Calculations on Cr2 Ir3 Rh3 (Pmmm, #47) with r²SCAN yield a unit cell volume of 109.1 Å³ and a number of formula units Z of 1. Calculations on Ga2 In2 Se1 Te3 (R3m, #160) with SevenNet-l3i5 (machine-learned potential) yield a unit cell volume (hexagonal axes) of 663.5 Å³, a number of formula units Z of 3 and a volume per atom of 27.65 Å³. Calculations on infinite-layer SrFeO2 (P4/mmm) with r²SCAN+U yield a unit cell volume (Z = 1) of 55.48 Å³ and a volume per atom of 13.87 Å³. With HSE06+D3, we obtain for ZnBeTe2 (I-42d) a unit cell volume (Z = 4) of 386.7 Å³. Calculations on B6 Hf4 Pb1 Tl1 (P3m1, #156) with r²SCAN yield a unit cell volume (12 atoms) of 163.2 Å³. With MACE-MPA-0 (machine-learned potential), we obtain for B11 TiAu (P4/nmm) a unit cell volume of 67.37 Å³ and a number of formula units Z of 2. Calculations on ZrFe2Zn20 (Fd-3m) with HSE yield a unit cell volume (Z = 8) of 2671 Å³. With GGA-PBEsol, we obtain for Ge2 Si1 Sn1 (I-42d, #122) a unit cell volume of 393.6 Å³ and a number of formula units Z of 4. Calculations on Cu1 I3 Sn1 (R-3, #148) with HSE06+D3 yield a unit cell volume (hexagonal axes, 30 atoms) of 1025 Å³. Calculations on In2 Ni1 (I4/mcm, #140) with GGA-PBEsol yield a unit cell volume (Z = 4) of 217.0 Å³ and a volume per atom of 18.08 Å³. With vdW-DF, we obtain for Al1 Ga3 In2 Zn2 (Immm, #71) a unit cell volume of 353.6 Å³, a number of formula units Z of 2 and a volume per atom of 22.10 Å³. Calculations on HfN (P63mc) with TPSS yield a unit cell volume (Z = 2) of 58.97 Å³.